DFT results

compound  symmetry  functional  spin polarization of the current [%]
Sr10Nb5O14N5  C2/m  r2SCAN meta-GGA  1